Simulation summary

According to DFT-HSE06, ordered In0.2Al0.8Sb [Imm2] has a calculated minimum direct energy gap of 1.68 eV.
According to DFT-HSE06, SrTiO3 [R-3c] has a calculated minimum direct energy gap of 3.40 eV, a crystallographic density Dx of 5.16 g/cc and an energy relative to competing phases of -35 meV atom⁻¹. Measurements on SrTiO3 (Pm-3m) find a density of 5.13 g/cm³ (specific gravity). Measurements on SrTiO3 (cubic perovskite) find a smallest direct gap of 3.75 eV (Γ-Γ).
According to r2SCANh, CaFe2O4-type SrIn2O4 has a calculated minimum direct energy gap of 3.50 eV, a crystallographic density Dx of 6.87 g/cc and an energy relative to competing phases of -64 meV atom⁻¹. Experiment gives it a band gap of 3.6 eV (tunnel structure).
According to DFT-HSE06, Sr3ThN3H [Pm-3m] has a calculated minimum direct energy gap of 1.81 eV, a crystallographic density Dx of 6.26 g/cc and an energy relative to competing phases of 76 meV atom⁻¹.
According to DFT-HSE06, MgAl2H8 [C2/m] has a calculated minimum direct energy gap of 4.20 eV.
At the DFT-HSE06 level, NbI3Br [Cmc21] shows a calculated minimum direct energy gap of 1.34 eV.
According to DFT-HSE06, AgCNO [Cmcm] has a calculated minimum direct energy gap of 3.60 eV.
At the r2SCAN+U level, Na3Fe2SbO6 [C2/m] shows a calculated minimum direct energy gap of 1.81 eV.